1. Cu2HgSiTe3S [Cm]: r2SCAN+rVV10 gap slope with pressure 5.7 meV/GPa, computed gap slope with log volume -0.34 eV, computed least direct gap slope with log volume -1.51 eV, hydrostatic bulk modulus 59.4 GPa
2. RbTiBr5 [Imm2]: r2SCAN+rVV10 energy above hull 120 meV/atom, cohesive energy 3.34 eV/atom, density 3.10 g/cm³